| Formula | Symmetry | Method | Result |
|---|---|---|---|
| CsNi2F6 | Fd-3m | r2SCAN+U | V/N 14.6 Å3/atom |
| NiBe3 | P3m1 | r2SCAN meta-GGA | volumetric mass density 4.36 g cm⁻³; energy relative to the most stable decomposition products 28 meV/atom; E_coh per atom 4.28 eV per atom; density of states at the Fermi level 0.27 per eV per atom |